Calculated properties

GeSi₂As₃ (C2/m); r²SCAN and r²SCAN+rVV10; maximum polar LO phonon wavenumber 504 1/cm
ZrTi2NiPd3As4 (Pm); r2SCAN; ρλ figure of merit along the worst transport axis 225 ×10⁻¹⁶ Ω m²
MgTlCl₃ (Pm3̄m); PBEsol (remark: without LO-TO splitting); top zone-centre optical mode 299 1/cm
CsSbClF₃ (100) (I4̄2m), terminated by half a layer of F over half a layer of F and Sb₂Cl, from the bulk band edges; r2SCAN; surface ionization potential (IP) 6.33 eV
Cu₂HgGeS₂Te₂ (Fmm2); HSE06; formation enthalpy -0.27 eV atom⁻¹
aluminum phosphide (110)/erbium interface; r²SCAN with HSE06 band edges (remark: this method failed a lab check: a barrier's change between two contacts on one III–V crystal; this method failed a lab check: a barrier's change between two nitrides or other such compounds on Si or Ge; 4f levels left out); Schottky barrier to the conduction band 0.24 eV; Schottky barrier to the valence band 2.02 eV
BaLaAg₁₀ (Pmmm); r2SCAN; stiffness coefficient c11 122 GPa; stiffness coefficient c12 59.4 GPa; stiffness coefficient c13 54.8 GPa; stiffness coefficient c22 91.9 GPa; stiffness coefficient c23 53.8 GPa; stiffness coefficient c33 95.1 GPa
Sr₂CaMoO₆ (P2₁/c), La_Sr; r²SCAN with HSE06 band edges (remark: further charges may be stable; Its formation energy is below zero at every Fermi level, so either the crystal takes up this defect in bulk, or a competing phase that would limit it isn't listed); E_ZPL (hole capture, initial charge 0) 3.11 eV; E_rel (h⁺ capture at q = 0) 0.85 eV; average phonon energy ⟨ħω⟩ for hole trapping at a defect of charge 0 76 meV; lower bound on the HR factor for hole capture at charge 0 11.2; classical nonradiative hole-trapping barrier (defect charge 0 before capture) 1.49 eV; peak photon energy emitted if hole capture by the 0 charge state is radiative 2.26 eV
NaTbIn₂Cl₆ (P2₁/c); r²SCAN+rVV10 (remark: 4f levels left out); theoretical band-gap energy 3.70 eV
CaPd₄Si₁₂ (Im3̄); r2SCAN; 4d orbital population per Pd atom (occupied states) 9.2; normalized first moment of the occupied Pd 4d projected density of states about EF -4.26 eV; 3p orbital population per Si atom (occupied states) 2.7; normalized first moment of the occupied Si 3p projected density of states about EF -3.33 eV
Ag2CdSnSe4 (Pm), Zn substituting for Cd, 1 in 4; HSE06 (remark: doubtful: it includes the strain energy of another functional's geometry); substitutional energy -0.32 eV
BaMgSbH (P4/nmm); r2SCAN; ΘD (elastic) 249.2 K